Calculated properties

DFT-r2SCAN run on Cu₆Sn₅ with 4 of 12 Cu atoms replaced by Ni and 5 of 10 Sn atoms by Al (remark: it fails the test of stability) finished: relative volume of formation = -2.69 %, ΔfH = -0.192 eV/atom, energy above competing phases = 0.11 eV/atom
DFT-r2SCAN run on Bi-substituted Cu₉In₄ (3 of 16 In sites) (remark: it fails the test of stability) finished: relative volume of formation = -9.41 %, ΔfH = 0.0438 eV/atom, energy above competing phases = 0.076 eV/atom
DFT-r2SCAN run on AuPb₃ with 3 of 8 Au atoms replaced by Zn and 10 of 24 Pb atoms by Al (remark: it fails the test of stability) finished: relative volume of formation = 7.89 %, ΔfH = -0.00637 eV/atom, energy above competing phases = 0.22 eV/atom
DFT-r2SCAN run on Au₃In with 2 of 18 Au atoms replaced by Pd and 2 of 6 In atoms by Al (remark: it fails the test of stability) finished: relative volume of formation = -4.16 %, ΔfH = -0.2209 eV/atom, energy above competing phases = 0.0300 eV/atom
DFT-r2SCAN run on Ni3Sn4 with Au on 1 of 9 Ni sites finished: relative volume of formation = -11.1 %, ΔfH = -0.232 eV/atom, energy above competing phases = 0.0080 eV/atom
DFT-r2SCAN run on Ga-substituted Pt₃In₂ (2 of 8 In sites) finished: relative volume of formation = -3.91 %, ΔfH = -0.610 eV/atom, energy above competing phases = -0.020 eV/atom
DFT-r2SCAN run on Ni3In7 with Cu on 2 of 6 Ni sites and Bi on 6 of 14 In sites (remark: it fails the test of stability) finished: relative volume of formation = -7.68 %, ΔfH = 0.0123 eV/atom, energy above competing phases = 0.13 eV/atom
DFT-r2SCAN run on CoSn₃ with 2 of 8 Co atoms replaced by Ni and 12 of 24 Sn atoms by Pb (remark: it fails the test of stability) finished: relative volume of formation = -5.60 %, ΔfH = 0.0503 eV/atom, energy above competing phases = 0.0906 eV/atom
DFT-r2SCAN run on NiAl phase finished: relative volume of formation = -11.2 %, ΔfH = -130.6 kJ/mol, energy above competing phases = -11.0 kJ/mol, tensile modulus = 219 GPa, incompressibility = 177 GPa, shear modulus G = 85 GPa
DFT-r2SCAN run on Pd₈Al₂₁ phase finished: relative volume of formation = -0.810 %, ΔfH = -1569 kJ/mol, energy above competing phases = -5.5 kJ/mol, tensile modulus = 154 GPa, incompressibility = 125 GPa, shear modulus G = 59 GPa
DFT-r2SCAN run on Cu7In3 with Sn on 2 of 12 In sites finished: relative volume of formation = -9.50 %, ΔfH = -0.0324 eV/atom, energy above competing phases = 0.0044 eV/atom
DFT-r2SCAN run on Pd5Bi2 finished: relative volume of formation = -14.78 %, ΔfH = -179.97 kJ/mol, energy above competing phases = -5.60 kJ/mol, tensile modulus = 79.900 GPa, incompressibility = 124.4 GPa, shear modulus G = 28.7 GPa